First-principles data

A neutral In-on-Al antisite (site 2 of 3) in indium gallium aluminum phosphide In$_{3}$GaAl$_{3}$P$_{7}$ (Cm) (42 atoms per supercell, pure elements as reference) was studied in SOGGA (remark: doubtful: it includes the strain energy of another functional's geometry), where its formation energy equals 0.5 eV.
Within rVV10, a neutral Pd-on-Se antisite (site 3 of 3) in tantalum palladium selenide Ta$_{2}$PdSe$_{6}$ (C2/m) (27 atoms per supercell, pure elements as reference) is found to have a formation energy of 1.4 eV.
A neutral P vacancy (next to 4 Ga) in Ga3AlP2As2 (Amm2) (32-atom cell, from the pure elements) was studied in HSE06 (remark: doubtful: it includes the strain energy of another functional's geometry), where its formation energy equals 3.9 eV.
A neutral Au-on-Pd antisite in intermetallic Pd$_{6}$AuIn$_{8}$ (R$\bar{3}$) (30 atoms per supercell, pure elements as reference) was studied in WC (remark: doubtful: it includes the strain energy of another functional's geometry), where its formation energy equals 0.6 eV.
Within r2SCAN+SOC, a neutral C vacancy (site 1 of 3) in hafnium titanium molybdenum carbide HfTi$_{3}$Mo$_{4}$C$_{8}$ (P2/m) (32 atoms per supercell, pure elements as reference) (remark: doubtful: it includes the strain energy of another functional's geometry) is found to have a formation energy of -0.2 eV.
Within r2SCAN, a neutral Sr vacancy in SrIr2B2 (Fddd) (Sr-rich) is found to have a formation energy of 3.4 eV.
Within r2SCAN, a neutral In vacancy (site 2 of 3) in intermetallic Ag$_{4}$CuIn$_{3}$ (P3m1) (32 atoms per supercell, pure elements as reference) (remark: doubtful: the cells may differ in a second way, such as a distortion that only some of them made, so their differences needn't come from the stated change) is found to have a formation energy of 0.3 eV.
Within PBEsol, a neutral Ir vacancy in La$_{4}$IrSe$_{2}$S (P2/m) (32 atoms per supercell, pure elements as reference) is found to have a formation energy of 1.3 eV.
A neutral Ga-on-Sb antisite (next to 4 In) in In$_{4}$Ga$_{2}$As$_{3}$Sb$_{3}$ (Pm) (24 atoms per supercell, pure elements as reference) was studied in r2SCAN (remark: doubtful: it includes the strain energy of another functional's geometry), where its formation energy equals 1.0 eV.
Within r2SCAN, a neutral Fe interstitial in ThFe2Si2 (I4/mmm) (25-atom cell, from the pure elements) is found to have a formation energy of 2.8 eV.
Within r2SCAN, a neutral O vacancy in Y$_{4}$TiSi$_{2}$O$_{9}$F$_{6}$ (Cmcm) (16h site at (0.09, 0.13, 0.56), O-rich conditions) is found to have a formation energy of 6.3 eV.
Within HSE06, a neutral Fe vacancy (next to 3 Fe and 7 Ga) in ScFe5Ga7 (Cm) (26-atom cell, from the pure elements) (remark: doubtful: it includes the strain energy of another functional's geometry) is found to have a formation energy of 1.1 eV.
Within r2SCAN, a neutral Li vacancy in LiPmSmZn (P4mm) (Li-rich) is found to have a formation energy of 0.8 eV.
Within r2SCAN, neutral H at an interstitial site in Ag$_{2}$PO$_{4}$ (I4/mmm) (28 atoms per supercell, pure elements as reference) is found to have a formation energy of -1.6 eV.
A neutral S vacancy (next to 1 Ni and 2 Ta) in a sheet of nickel tantalum sulfide NiTa$_{2}$S$_{6}$ (27 atoms per supercell, pure elements as reference) was studied in AM05 (remark: doubtful: it includes the strain energy of another functional's geometry), where its formation energy equals 2.4 eV.
Within r2SCAN+SOC, a neutral Al-on-Ti antisite in intermetallic Ti$_{2}$NbRu$_{6}$Al$_{3}$ (P$\bar{3}$m1) (36 atoms per supercell, pure elements as reference) (remark: doubtful: it includes the strain energy of another functional's geometry) is found to have a formation energy of 0.5 eV.
Within HSE06, a neutral Cu interstitial in Sc3GaAl4N8 (Cm) (32-atom cell, from the pure elements) (remark: doubtful: it includes the strain energy of another functional's geometry) is found to have a formation energy of 5.4 eV.
Within r2SCAN, a neutral Ir vacancy in calcium iridium oxide Ca$_{3}$IrO$_{6}$ (R$\bar{3}$) (3a site (0, 0, 0), Ir-rich conditions) is found to have a formation energy of 9.5 eV.
Within r2SCAN+rVV10, neutral Li at an interstitial site in In$_{3}$Ga$_{5}$Se$_{6}$S$_{2}$ (P3m1) (48 atoms per supercell, pure elements as reference) (remark: doubtful: it includes the strain energy of another functional's geometry) is found to have a formation energy of -0.4 eV.
Within r2SCAN+rVV10, a neutral H interstitial in CoPd6Zn (P4/mmm) (32-atom cell, from the pure elements) (remark: doubtful: it includes the strain energy of another functional's geometry) is found to have a formation energy of -0.1 eV.
Neutral O at an interstitial site in intermetallic NiCu$_{3}$ (C2/m) (32-site supercell, μ_Ni at the Ni-rich limit) was studied in r2SCAN, where its formation energy equals 0.2 eV.
A neutral Sc vacancy in intermetallic SrSc$_{4}$Pt$_{5}$ (P4/mmm) (Sc-rich conditions) was studied in r2SCAN, where its formation energy equals 2.8 eV.
Within BLYP+D3, a neutral Mg vacancy (next to 4 Se and 2 Te) in Mg$_{2}$Pb$_{2}$Se$_{3}$Te (P1) (32 atoms per supercell, pure elements as reference) (remark: doubtful: it includes the strain energy of another functional's geometry) is found to have a formation energy of 3.5 eV.
Within rev-vdW-DF2, a neutral Tl vacancy (site 2 of 2) in gold thallium antimonide AuTlSb (Pna2$_{1}$) (24 atoms per supercell, pure elements as reference) (remark: doubtful: it includes the strain energy of another functional's geometry) is found to have a formation energy of 0.8 eV.